DFT results

Calculations on Ni3V2O8 (space group P-1) with CHGNet 0.3.0 (machine-learned potential) yield a cell volume V of 162.1 Å³, a number of atoms in the cell of 13 and a volume per atom of 12.47 Å³.

With PET-MAD-S 1.6+D3(BJ) (machine-learned potential), we obtain for ordered Ga0.375Al0.625Sb0.875As0.125 (space group R3m) a cell volume V (hexagonal axes) of 1344 Å³ and a number of atoms in the cell of 48.

With PET-OMAD-S (machine-learned potential), we obtain for Nb5C2 (space group C2/c) a cell volume V (Z = 4) of 406.7 Å³.

With rev-vdW-DF2, we obtain for BaBi2O6 (space group P-31m) a cell volume V of 158.8 Å³ and a number of atoms in the cell of 9.

Calculations on 4H-CdI2 (space group P6_3mc) with DFT (LDA) yield a cell volume V (Z = 2) of 200.7 Å³.

Calculations on LaRu2As2 (space group I4/mmm) with DFT (r2SCAN) yield a cell volume V of 191.0 Å³ and a number of formula units Z of 2.

Calculations on Cs6AgAuO2 (space group P-6m2) with AM05 yield a cell volume V (Z = 1) of 386.5 Å³ and a volume per atom of 38.65 Å³.

Calculations on YNiSb (space group F-43m) with DFT-PBE yield a cell volume V (Z = 4) of 259.5 Å³.